Q: What does HSE06, with r²SCAN's spin-orbit correction give for Ag₂MgSnSe₄ (I4̄2m, No. 121)?
A: The calculated energy gap of the cell's light-absorbing material is 0.97 eV.